Calculated properties

| compound | symmetry | case | method | remark | result |
|---|---|---|---|---|---|
| ScPtAg2 | P4/mmm | at 10 GPa | DFT-r2SCAN | - | softest optical mode frequency at q = 0 (negative if unstable) 99.44 cm^-1 |
| Nb4N5 | No. 87 | under biaxial strain of +0.8% in the (001) plane | DFT-r2SCAN | - | softest optical mode frequency at q = 0 (negative if unstable) 113.0 cm^-1 |
| Al2NP | R3m | - | vdW-DF2 | - | softest optical mode frequency at q = 0 (negative if unstable) 161.4 cm^-1 |
| ZnN6 | No. 14 | uniaxially strained by +1.5% along [010], zero transverse strain | rVV10 | - | softest optical mode frequency at q = 0 (negative if unstable) 28.57 cm^-1 |
| PdIrTi4 | No. 123 | - | DFT-r2SCAN | - | softest optical mode frequency at q = 0 (negative if unstable) 95.61 cm^-1 |
| Zn2Pb3Se5 | No. 160 | under biaxial strain of -1% in the (0001) plane | rVV10 | - | softest optical mode frequency at q = 0 (negative if unstable) 18.74 cm^-1 |
| LiCa2AsO | P4/mmm | - | MACE-MPA-0 (machine-learned potential) | - | softest optical mode frequency at q = 0 (negative if unstable) 81.50 cm^-1 |
| CuZr4Hf | No. 123 | - | DFT-PBEsol | - | softest optical mode frequency at q = 0 (negative if unstable) 59.71 cm^-1 |
| InHf2N | No. 194 | under biaxial strain of +3% in the (11-20) plane | PET-MAD-S 1.6 (machine-learned potential) | - | softest optical mode frequency at q = 0 (negative if unstable) 37.42 cm^-1 |
| InCd2AgS4 | No. 121 | under biaxial strain of -3% in the (001) plane | PET-OMat-S (machine-learned potential) | - | softest optical mode frequency at q = 0 (negative if unstable) 38.94 cm^-1 |
| Si7C | P-4m2 | -0.8% biaxial strain in the (110) plane | DFT-PBEsol | - | softest optical mode frequency at q = 0 (negative if unstable) 98.57 cm^-1; average κL at 300 K 33.43 W/mK; κph(300 K) perpendicular to the c axis 36.67 W/mK; phonon thermal conductivity along the c-axis at 300 K 26.94 W/mK; lattice thermal conductivity (κxx + κyy + κzz)/3 at 300 K with one isotope per element 34.28 W/mK |
| B19 TiPt | Pmma | - | PET-OMat-S (machine-learned potential) | - | softest optical mode frequency at q = 0 (negative if unstable) 65.30 cm^-1 |
| Al2Co2Ge | No. 164 | - | DFT-HSE06 | - | softest optical mode frequency at q = 0 (negative if unstable) 164.5 cm^-1 |
| Li3P | Pm-3n | - | DFT-PBEsol | - | softest optical mode frequency at q = 0 (negative if unstable) 213.5 cm^-1; birefringence Δn (ne − no) 0.000 |
| Na2CdSiSe4 | I-4 | - | DFT-r2SCAN | - | softest optical mode frequency at q = 0 (negative if unstable) 44.25 cm^-1; direction-averaged optical dielectric constant 4.589; static refractive index n(0) averaged over directions 2.142; birefringence Δn (ne − no) 0.018 |
| MgZn | No. 166 | - | DFT-r2SCAN | - | softest optical mode frequency at q = 0 (negative if unstable) 74.91 cm^-1 |
| Ag5Ti | No. 123 | - | PET-OMat-S (machine-learned potential) | - | softest optical mode frequency at q = 0 (negative if unstable) 52.97 cm^-1 |
| YAgSSe | No. 160 | - | PBEsol+D3(BJ)+SOC | - | softest optical mode frequency at q = 0 (negative if unstable) 66.44 cm^-1 |
| Al5Ni2PtCo2 | No. 38 | - | PET-OMat-S (machine-learned potential) | - | softest optical mode frequency at q = 0 (negative if unstable) 51.50 cm^-1 |
| CuCdLa2 | No. 123 | - | DFT-r2SCAN | - | softest optical mode frequency at q = 0 (negative if unstable) 70.64 cm^-1 |
| VMnIrRh | Pmmm | - | DFT-r2SCAN | doubtful | softest optical mode frequency at q = 0 (negative if unstable) 136.3 cm^-1 |
| Al3InPSb3 | No. 25 | - | DFT-r2SCAN | - | softest optical mode frequency at q = 0 (negative if unstable) 44.65 cm^-1 |
| Ru3IrNi2 | P3m1 | - | DFT-PBEsol | - | softest optical mode frequency at q = 0 (negative if unstable) 77.36 cm^-1 |
| AlZnRh2 | No. 123 | - | DFT-PBEsol | - | softest optical mode frequency at q = 0 (negative if unstable) 140.9 cm^-1; basal-plane resistivity due to electron-phonon scattering at 300 K 3.295 μΩ·cm; phonon-induced electrical resistivity in the c direction at 300 K 3.846 μΩ·cm; EPC constant λ 0.102; mean free path of electrons at 300 K 35.27 nm |